First-principles data

With r2SCAN, we obtain for Sr2Ir4GeSb3 (No. 115) a Vzz(Sr) of 1.86 ×10²¹ V/m², a η of the EFG at Sr of 0.19, a Sr quadrupolar coupling constant CQ (absolute value) of 13.7 MHz, a highest pure quadrupole resonance frequency of strontium of 2.28 MHz, a Vzz(Ge) of -6.97 ×10²¹ V/m² and a η of the EFG at Ge of 0.00.
With PET-MAD-S 1.6 (machine-learned potential), we obtain for a (110)-oriented surface of CaLaCuGa (No. 216) (10.2 Å thin film) an E_surf of 0.72 J m⁻².
Calculations on Ti on Si(110) with r2SCAN with HSE06 band edges yield an electron barrier height of 0.204 eV and a hole barrier height of 0.915 eV. Experimentally, Ti on Si has a Schottky barrier for electrons of 0.5 eV (300 K) and a Schottky barrier for holes of 0.61 eV (p-type Si).
With HSE06, we obtain for Hf5Al (No. 189) (remark: doubtful: it includes the strain energy of another functional's geometry) a ΔEf of -0.12 eV per atom.
With r2SCAN with HSE06 band edges, we obtain for a S-site vacancy in Hf2N2S (No. 164) (remark: further charges may be stable) a full width at half maximum of the emission band at room temperature for hole capture at charge +1 of 0.41 eV.
With N12, we obtain for a Mo-for-Cr substitution in ScAgH4Cr2O10 (No. 2) (1 of 6 replaced) a computed max. energy gap near EF of 1.561 eV and a computed energy gap between occupied and unoccupied states of 1.561 eV.
Calculations on a P-for-C substitution (site 2 of 3) in Ta4TiC5 (No. 166) (1 of 20 replaced) with PBEsol yield a substitution energy E_sub of 1.91 eV.
With r2SCAN, we obtain for Ni8Ge2Sb (No. 12) a Vzz(Ge) of 5.75 ×10²¹ V/m², a η of the EFG at Ge of 0.47, a Ge quadrupolar coupling constant CQ (absolute value) of 27.3 MHz, a highest pure quadrupole resonance frequency of germanium of 4.46 MHz, a Vzz(Sb) of -9.71 ×10²¹ V/m² and a η of the EFG at Sb of 0.05.
With OFR2, we obtain for cubic TiS2 (-2.25% biaxial strain parallel to (110)) an E_strained − E_unstrained of 7.845 meV per atom and an average in-plane stress (σxx + σyy)/2 (tensile > 0) of -2.773 GPa.
With r2SCAN with HSE06 band edges, we obtain for a F-for-Te substitution in LaAgOTe (No. 129) (remark: further charges may be stable) an unpaired electron number in the q = +1 state of 0.00, an unpaired electron number in the q = 0 state of 1, an unpaired electron number in the q = -1 state of 0.00 and an unpaired electron number in the q = -3 state of 0.00.
Calculations on C7H9ClN4O2 (P-1) with r2SCAN+rVV10 shifted to the HSE06 gap yield a computed absorption threshold measured from the band-gap energy of 0.01 eV, an E_onset (direct absorption, α = 10/μm) of 3.15 eV, a linear absorption coefficient (direct transitions, 589 nm) of 0.00 per μm and a theoretical maximum power conversion efficiency of a 0.5 μm thick solar cell from direct absorption of 3.5 %.
Calculations on a Ga-for-Sn substitution (site 3 of 4) in TaSn4S7Se3 (No. 156) (1 of 12 replaced) with rVV10 yield an electronic density of states near the Fermi level (within about 0.4 eV) of 0.264 states/eV per atom.